Calculated properties

At the r²SCAN with HSE06 band edges level, a substitutional Sr atom in diamond-cubic germanium (Fd-3m, No. 227) (remark: further charges may be stable) shows a ⟨ħω⟩ (h⁺ capture, initial q = -1) of 16 meV.